DFT-r2SCAN gives orthorhombic Cu3BrI2 (Imm2, No. 44) a conventional cell volume (Z = 2) of 308.5 Å³. DFT-r2SCAN predicts that cubic TaNiIrAl (F-43m, No. 216) has a cell volume V (16 atoms) of 228.6 Å³ and a volume per atom of 14.29 Å³. DFT-r2SCAN predicts that Ti2WNi (Fm-3m) has a conventional cell volume of 232.2 Å³, a number of atoms in the cell of 16 and a volume per atom of 14.51 Å³. DFT-PBEsol predicts that ScPdSn (F-43m) has a unit-cell volume of 253.1 Å³ and a number of atoms in the cell of 12. DFT-r2SCAN gives tetragonal Bi3ThO4F5 (P4/n, No. 85) a conventional cell volume (Z = 2) of 372.3 Å³. DFT-r2SCAN predicts that Cs2Rb4CaV2O8Te (P-3m1) has a unit cell volume (Z = 1) of 493.9 Å³ and a volume per atom of 27.44 Å³. DFT-r2SCAN predicts that ZrNbF8 (Cmmm) has a unit-cell volume (20 atoms) of 271.2 Å³. r²SCAN+rVV10 predicts that monoclinic K3Bi2MnSe6 (C2/m, No. 12) has a unit-cell volume (Z = 2) of 675.8 Å³. r²SCAN+U gives triclinic Na2AgMnCl6 (P1, No. 1) a unit cell volume (10 atoms) of 232.3 Å³. PET-MAD-S 1.6 (machine-learned potential) predicts that orthorhombic aluminium antimonide (Cmcm, No. 63) has a unit cell volume of 555.9 Å³ and a number of atoms in the cell of 24. GFN1-xTB (tight binding) predicts that cubic gallium monophosphide has a conventional cell volume of 180.5 Å³ and a number of atoms in the cell of 8. r²SCAN+rVV10 gives orthorhombic CsDySiS4 (P2_12_12_1, No. 19) a volume of the conventional unit cell of 736.1 Å³ and a number of atoms in the cell of 28.